{"formula": "MgSnO3", "sg": "R3c", "xc": "r2SCAN", "gap slope with pressure [meV/GPa]": 45.6, "calculated gap slope with log volume [eV]": -7.99, "calculated least direct gap slope with log volume [eV]": -8.02, "hydrostatic bulk modulus [GPa]": 175}
{"formula": "Sr3Cr2TiO9", "sg": "C2, monoclinic", "xc": "r2SCAN+U", "gap slope with pressure [meV/GPa]": 0.0, "calculated gap slope with log volume [eV]": -0.01, "calculated least direct gap slope with log volume [eV]": -0.07, "log moment slope with log volume": 0.52, "hydrostatic bulk modulus [GPa]": 186}
{"formula": "C14H26N2O10", "sg": "P1, triclinic", "xc": "r2SCAN+rVV10", "gap slope with pressure [meV/GPa]": -110, "calculated gap slope with log volume [eV]": 1.78, "calculated least direct gap slope with log volume [eV]": 1.47, "hydrostatic bulk modulus [GPa]": 16.3}
{"formula": "TbCrO3", "sg": "Pnma, orthorhombic", "xc": "r2SCAN+U", "remark": "4f levels left out; 4f moments left out", "gap slope with pressure [meV/GPa]": 3.6, "calculated gap slope with log volume [eV]": -0.75, "log moment slope with log volume": 0.26, "hydrostatic bulk modulus [GPa]": 209}
{"formula": "BaHI", "sg": "P4/nmm, tetragonal", "xc": "r2SCAN+rVV10", "gap slope with pressure [meV/GPa]": -92.1, "calculated gap slope with log volume [eV]": 2.66, "calculated least direct gap slope with log volume [eV]": 2.66, "hydrostatic bulk modulus [GPa]": 28.9}
{"formula": "Sr7CaIr2O12", "sg": "R32, rhombohedral", "xc": "r2SCAN", "gap slope with pressure [meV/GPa]": -10.2, "calculated gap slope with log volume [eV]": 1.11, "calculated least direct gap slope with log volume [eV]": 0.83, "log moment slope with log volume": 0.07, "hydrostatic bulk modulus [GPa]": 109}
{"formula": "MgCdGe2As4", "sg": "I-4, tetragonal", "xc": "r2SCAN+rVV10", "gap slope with pressure [meV/GPa]": 97.5, "calculated gap slope with log volume [eV]": -6.10, "calculated least direct gap slope with log volume [eV]": -6.10, "hydrostatic bulk modulus [GPa]": 62.5}
{"formula": "BaLaCuTe2Se", "sg": "Cmcm, orthorhombic", "xc": "r2SCAN+rVV10", "gap slope with pressure [meV/GPa]": -56.0, "calculated gap slope with log volume [eV]": 2.46, "calculated least direct gap slope with log volume [eV]": 0.77, "hydrostatic bulk modulus [GPa]": 44.0}